Calculated properties

Pt3NiSi4 [Pmn2_1, No. 31]; r²SCAN; cell volume (16 atoms): 229.9 Å³
SiC [Pmma]; GFN1-xTB (tight binding) (remark: doubtful: it relaxed to a cell whose proportions differ from the given one's by over 8%); volume of the conventional unit cell: 46.25 Å³; number of atoms in the cell: 4
Li7O3 [P6_3/mmc, No. 194]; r²SCAN; unit cell volume (Z = 2): 204.0 Å³
RbO3 [I4/mcm, No. 140]; GGA-PBE; cell volume: 639.6 Å³; number of formula units Z: 8
KPO3 [Pnma, No. 62]; r²SCAN; volume of the unit cell: 322.8 Å³; number of atoms in the cell: 20
InKSe2 [I-42d, No. 122]; GGA-PBEsol; unit cell volume (16 atoms): 509.9 Å³
CrTi10Sb5 [I422, No. 97]; GGA-PBE; conventional cell volume (Z = 2): 581.8 Å³
AuHg2Te2I [C2, No. 5]; r2SCAN+rVV10; unit cell volume (Z = 4): 955.7 Å³